Computed values

r2SCAN meta-GGA gives Pt2AgIn (space group P4/mmm) a modulus of elasticity in shear of 57.9 GPa, an elastic modulus of 156 GPa, a Poisson ratio (ν) of 0.35, a ρ of 15.3 g/cc, a hydrostatic bulk modulus of 173 GPa and a universal elastic anisotropy index of 0.50. r2SCAN meta-GGA predicts that SrAuCd (space group Pnma) has a real part of the dielectric function at 633 nm of -6.9 and an imaginary relative permittivity (2nk) at 633 nm of 16.